With r2SCAN, we obtain for Ni₃Ir₂P₃ (nickel iridium phosphide) [I4/mmm] a magnetic moment of 0.0 μB/atom.
With r2SCAN, we obtain for ScTi2PtN [Cmcm] a magnetic moment of 0.0 μB/atom.
With r2SCAN+rVV10, we obtain for intermetallic CoRhBi [P4/nmm] a magnetic moment of 0.8 μB/atom.
Calculations on intermetallic Ca₃Cu₄ [Immm] with r2SCAN yield a magnetic moment of 0.0 μB/atom.
With PBEsol, we obtain for FeSn2 [P4/mmm] a magnetic moment of 0.4 μB/atom.
With r2SCAN+U, we obtain for double perovskite MoNiBa₂O₆ [Fm-3m] a magnetic moment of 0.0 μB/atom.
With HSE06, we obtain for calcite-type InBO₃ [R-3c] a magnetic moment of 0.0 μB/atom.
With optB86b-vdW+U, we obtain for VSn₃O₈ (vanadium tin oxide) [Immm] a magnetic moment of 0.1 μB/atom.
With HISS, we obtain for LaCoGe (lanthanum cobalt germanide) [P4/nmm] (AFM stacking of FM (110) layers) a magnetic moment of 0.0 μB/atom.
With r2SCAN+D3(BJ), we obtain for α-TiBr₃ a magnetic moment of 0.2 μB/atom.
Calculations on Nb3Mn [Cmcm] with r2SCAN yield a magnetic moment of 0.0 μB/atom.
With r2SCAN, we obtain for Bi₆MoO₁₂ (bismuth molybdenum oxide) [R-3] a magnetic moment of 0.0 μB/atom.
With r2SCAN, we obtain for Y₄Fe₃B₆ (yttrium iron boride) [C2/m] a magnetic moment of 0.0 μB/atom.
With r2SCAN, we obtain for Na₄Rh₃VS₈ (sodium rhodium vanadium sulfide) [R-3m] a magnetic moment of 0.0 μB/atom.
Calculations on intermetallic Mg₃Ru₂In₅ [P4/mmm] with r2SCAN (remark: the magnetic order is undecided) yield a magnetic moment of 0.1 μB/atom.
Calculations on Lu₃CaCO₃ [Pmmm] with r2SCAN yield a magnetic moment of 0.0 μB/atom.
Calculations on MgAuGa [P-62m] with r2SCAN+rVV10 yield a magnetic moment of 0.0 μB/atom.
With r2SCAN, we obtain for intermetallic Fe₅NiRh₆ [Cmmm] a magnetic moment of 2.0 μB/atom.
Calculations on LaYScTe₃ (lanthanum yttrium scandium telluride) [P2₁/m] with r2SCAN+rVV10 yield a magnetic moment of 0.2 μB/atom.
With r2SCAN, we obtain for intermetallic Ti₂Co₃Zn [P4/mmm] a magnetic moment of 0.0 μB/atom.
With r2SCAN, we obtain for FeB2 [P6/mmm] a magnetic moment of 0.8 μB/atom.
With r2SCAN, we obtain for intermetallic BaLa₂In₂ [P4/mbm] a magnetic moment of 0.1 μB/atom.
With r2SCAN, we obtain for NaRh6In5 [C2/m] a magnetic moment of 0.0 μB/atom.
Calculations on USb₂ (uranium antimonide) [Pnma] with v2-sregTM yield a magnetic moment of 0.7 μB/atom.